palladium diarsenide (C2/c) by r²SCAN+rVV10 -> static dielectric constant κ 25.3
TiMnAs2 (P-3m1) by r²SCAN -> volume 17.4 Å³ per atom
RaBaBr4 (P4/mmm) by an optimally tuned hybrid (PBE-based) -> tuned percentage of short-range HF exchange 48.7 %, spread of the Wannier function used for tuning 2.14 Å²
KCrS2 (R-3m), Sr substituting for K, 25% Sr by GGA-PBEsol (remark: doubtful: the moment doesn't fit the electron count, so bands are partly filled on this k-mesh) -> theoretical largest gap near E_F 0.650 eV, theoretical gap between the highest occupied and lowest unoccupied levels 0.000 eV
La2PdAs2 (P63/mmc) by r²SCAN+rVV10 -> density 7.06 g/cm^3, formation energy ΔE_cp relative to the most competing phases 3 meV/atom, cohesive energy 5.38 eV/atom, total density of states (TDOS) at E_F 0.13 per eV per atom
β′-MgAg, biaxially strained by +3% in the (001) plane by r²SCAN (remark: doubtful: the k-mesh, or the interpolation on it, may be too coarse) -> half-trace of the in-plane stress tensor (compression negative) 2.709 GPa
Ca2FeN2 (Ibam) by r²SCAN -> density 3.89 g/cm^3, formation energy ΔE_cp relative to the most competing phases 279 meV/atom, cohesive energy 4.30 eV/atom
γ-molybdenum monocarbide (P-6m2), pressurized to 2.5 GPa by GGA-PBE -> volume 10.3 Å³ per atom
perovskite LaNiO3 (R-3c) by r²SCAN+U -> maximum magnetic moment on an individual atom 1.19 μB, μ_0M 0.20 T, magnitude of the spin polarization at the Fermi level 100 %
LiZrRuGe (F-43m) by GGA-PBEsol -> electron-phonon-coupling-weighted log-average phonon energy 17.2 meV, London magnetic penetration depth of the defect-free crystal 65 nm, intrinsic coherence length ξ_0 18 nm, Fermi-surface variation of the superconducting energy gap Δ 17 %, λ × mean-squared phonon energy 381 meV², thermodynamic critical field μ₀H_c(T = 0 K) 210 mT
germanium carbide (R-3m), biaxially strained by -1.2% in the (0001) plane by PBE+D3(BJ) -> ΔE vs. the undeformed cell 5.101 meV/atom, half-trace of the in-plane stress tensor (compression negative) -5.500 GPa
Mn3FeP4 (Cc) by r²SCAN -> density 6.04 g/cm^3, formation energy ΔE_cp relative to the most competing phases 31 meV/atom, cohesive energy 3.99 eV/atom, total density of states (TDOS) at E_F 0.45 per eV per atom
SrCuP (P4/nmm) by r²SCAN -> volume 20.3 Å³ per atom
ordered K0.75Li0.25I (Pm-3m) by GGA-PBEsol -> volume 39.7 Å³ per atom
BiMg2VO6 (Cmcm) by r²SCAN -> density 5.07 g/cm^3, formation energy ΔE_cp relative to the most competing phases 6 meV/atom, cohesive energy 5.22 eV/atom [measured: density 5.093 g/cm³ (single crystal, calculated from X-ray cell, single-crystal X-ray diffraction)]
PaO2Br (Cmcm) by HSE -> theoretical smallest direct band-gap energy E_g,dir 3.88 eV